Gd3YAl4O12 in Pm, monoclinic was studied in r²SCAN shifted to the HSE06 gap, where its zero-frequency electronic refractive index equals 1.90, its ε∞ equals 3.62, its 589 nm refractive index equals 1.92, its long-wavelength birefringence equals 0.023, its birefringence (λ = 589 nm) equals 0.024 and its Abbe value equals 67.